r2SCAN predicts that AgCsF$_{2}$ (R$\bar{3}$m, no. 166) (with the lattice vectors of RbAgF$_{2}$) has a wavenumber of the lowest-lying optical phonon at the Brillouin zone centre (negative if imaginary) of 66.04 1/cm, a direction-averaged optical dielectric constant of 2.551, a direction-averaged n(0) of 1.597 and a refractive index difference n$_{e}$ − n$_{o}$ of -0.025. r2SCAN predicts that Zr2CrCoIr2Al2 (P-4m2) has a magnetic moment at the Zr site of -0.04 μB, a magnetic moment at the Cr site of 3.05 μB, a magnetic moment at the Co site of -1.64 μB and a magnetic moment at the Al site of -0.03 μB. r²SCAN+rVV10 predicts that Mg$_{5}$Se$_{4}$S (R$\bar{3}$m, no. 166) has a magnetization M of 0.00 μB per atom. r2SCAN predicts that the (10$\bar{1}$0) surface of Al$_{3}$Sc (P6$_{3}$/mmc, no. 194) (2 Al termination above Sc$_{2}$Al$_{2}$) has an E$_{vac}$ − E$_{F}$ of 4.09 eV. r2SCAN predicts that Mo$_{5}$W$_{7}$ (C2/m, no. 12) has an elastic shear modulus of 146 GPa, an elastic modulus of 377 GPa, a Poisson's coefficient ν of 0.29, a ρ$_{calc}$ of 15.5 g/cm^3, a bulk modulus B of 300 GPa and a universal elastic anisotropy index of 0.09. r²SCAN + spin-orbit coupling predicts that AuRbI$_{2}$Br (C2/m, no. 12) has a r2SCAN band gap with spin-orbit coupling of 0.35 eV. r2SCAN gives ZnAgPtLa$_{2}$ (P2$_{1}$/m, no. 11) a bulk modulus K of 54 GPa. r2SCAN gives Sr$_{4}$Ba$_{3}$O$_{7}$ (Immm, no. 71) an elastic shear modulus of 46.1 GPa, an elastic modulus of 116 GPa, a Poisson's coefficient ν of 0.26, a ρ$_{calc}$ of 5.46 g/cm^3, a bulk modulus B of 82.5 GPa and a universal elastic anisotropy index of 0.03. r²SCAN+U predicts that Ag2CoF6 (P42/mnm) has a ⟨V$_{Bader}$⟩(Ag) of 17.1 Å3, a ⟨V$_{Bader}$⟩(Co) of 7.4 Å3 and a ⟨V$_{Bader}$⟩(F) of 13.9 Å3. HSE06 predicts that Mo$_{5}$GdO$_{8}$ (P2$_{1}$/c, no. 14) has a size of the largest magnetic moment inside any gadolinium atomic sphere of 6.88 μB and a size of the largest magnetic moment inside any molybdenum atomic sphere of 1.25 μB. r2SCAN predicts that GaCoTi (P$\bar{6}$2m, no. 189) has a magnetic polarization J of 0.032 T and a spin polarization at the Fermi level of 12 %. r2SCAN predicts that Zn$_{5}$PtZr$_{6}$ (Immm, no. 71) has a bulk modulus K of 121 GPa. r2SCAN predicts that the (100) surface of Gd$_{2}$BaO$_{4}$ (Pnma, no. 62) (a half layer of Ba termination above O, from the bulk band edges) has a surface ionisation energy of 3.31 eV. r2SCAN predicts that the (111) surface of CaLa4O6 (C2/m) has an E$_{vac}$ − E$_{F}$ of 2.49 eV. r²SCAN+rVV10 gives AcYTl$_{2}$Se$_{4}$ (P2/m, no. 10) an effective hole mass along a direction tilted 3° from the normal to the a–b plane of 0.21 m₀ and a hole mass transverse to that direction of 0.45 m₀. r2SCAN gives MgBi$_{2}$S$_{4}$ (C2/m, no. 12) (temperature: 300 K) a lattice contribution to the thermal conductivity of 2.0 W/mK, an isotope-pure lattice thermal conductivity (LTC) of 2.0 W/mK, a phonon thermal conductivity κ$_{ph}$ in grains of size 100 nm of 1.6 W/mK, a lattice thermal diffusivity of 1.2 mm²/s, a C$_{V}$ of 1.58 MJ/(m³ K) and an anharmonic phonon linewidth as a percentage of phonon frequency (weighted by heat capacity) of 3.5.